Calculated properties

When tetragonal CuAgGaBO₄ (space group I-4, #82) is calculated with SevenNet-0 (machine-learned potential) (remark: doubtful: the cell and its end members may not have kept one structure), the ΔE_mix vs. I-4 Ag₂GaBO₄ and I-4 Cu₂GaBO₄ is 3.924 meV atom⁻¹.